Simulation summary

| Compound | Symmetry | Theory | Result | experiment |
|---|---|---|---|---|
| BaPd<sub>3</sub>Sb | Imma, No. 74 | r2SCAN | energy above hull 41 meV/atom; cohesive energy 4.08 eV/atom; states at Fermi level 0.34 per eV per atom; unenhanced Sommerfeld coefficient 4.00 mJ/(mol K²); density 7.99 g/cm³; formation energy with spin-orbit coupling -0.694 eV/atom | - |
| Y<sub>6</sub>C<sub>2</sub>N | C2/m, No. 12 | r2SCAN+rVV10 | energy above hull 21 meV/atom; cohesive energy 5.86 eV/atom; states at Fermi level 0.54 per eV per atom; unenhanced Sommerfeld coefficient 11.43 mJ/(mol K²); density 4.76 g/cm³ | - |
| NbS<sub>3</sub> | Cmcm, No. 63 | r2SCAN+rVV10 | energy above hull 54 meV/atom; cohesive energy 4.92 eV/atom; states at Fermi level 0.27 per eV per atom; unenhanced Sommerfeld coefficient 2.56 mJ/(mol K²); density 4.27 g/cm³ | NbS3 (distorted ZrSe3 type, P-1): density = 4.143 g/cm³ |
| La6Co2Ge | Immm | r2SCAN | energy above hull 76 meV/atom; cohesive energy 4.33 eV/atom; states at Fermi level 0.48 per eV per atom; unenhanced Sommerfeld coefficient 10.17 mJ/(mol K²); density 6.77 g/cm³ | - |
| Mn<sub>9</sub>Fe<sub>4</sub>Ga<sub>11</sub> | Cmmm, No. 65 | r2SCAN | energy above hull 91 meV/atom; cohesive energy 3.41 eV/atom; states at Fermi level 0.53 per eV per atom; unenhanced Sommerfeld coefficient 30.0 mJ/(mol K²); density 7.35 g/cm³ | - |
| Y<sub>5</sub>ZrZn<sub>4</sub> | P4/mmm, No. 123 | r2SCAN | energy above hull 40 meV/atom; cohesive energy 3.49 eV/atom; states at Fermi level 0.91 per eV per atom; unenhanced Sommerfeld coefficient 21.4 mJ/(mol K²); density 5.57 g/cm³ | - |
| La<sub>4</sub>Pt<sub>2</sub>O | I4/mmm, No. 139 | r2SCAN | energy above hull 70 meV/atom; cohesive energy 5.85 eV/atom; states at Fermi level 0.69 per eV per atom; unenhanced Sommerfeld coefficient 11.34 mJ/(mol K²); density 8.82 g/cm³; formation energy with spin-orbit coupling -1.563 eV/atom | - |
| Mo<sub>2</sub>S<sub>3</sub> | P2<sub>1</sub>/m, No. 11 | r2SCAN | energy above hull 63 meV/atom; cohesive energy 4.84 eV/atom; states at Fermi level 0.33 per eV per atom; unenhanced Sommerfeld coefficient 3.90 mJ/(mol K²); density 5.73 g/cm³ | density = 5.91 g/cm³ (monoclinic) |
| ZrRu<sub>2</sub>Si<sub>2</sub> | I4/mmm, No. 139 | r2SCAN | energy above hull 26 meV/atom; cohesive energy 6.36 eV/atom; states at Fermi level 0.32 per eV per atom; unenhanced Sommerfeld coefficient 3.75 mJ/(mol K²); density 7.48 g/cm³ | - |
| Nb<sub>3</sub>PSe<sub>3</sub> | P6<sub>3</sub>/m, No. 176 | r2SCAN | energy above hull 4 meV/atom; cohesive energy 5.38 eV/atom; states at Fermi level 0.43 per eV per atom; unenhanced Sommerfeld coefficient 7.00 mJ/(mol K²); density 6.14 g/cm³ | - |
| Pt4Au | R-3m | r2SCAN | energy above hull 25 meV/atom; cohesive energy 5.20 eV/atom; states at Fermi level 1.47 per eV per atom; unenhanced Sommerfeld coefficient 17.30 mJ/(mol K²); density 20.68 g/cm³; formation energy with spin-orbit coupling 0.019 eV/atom | - |
| La<sub>2</sub>InBi<sub>5</sub> | Cmmm, No. 65 | r2SCAN+rVV10 | energy above hull 43 meV/atom; cohesive energy 3.61 eV/atom; states at Fermi level 0.53 per eV per atom; unenhanced Sommerfeld coefficient 10.00 mJ/(mol K²); density 9.88 g/cm³; formation energy with spin-orbit coupling -0.635 eV/atom | - |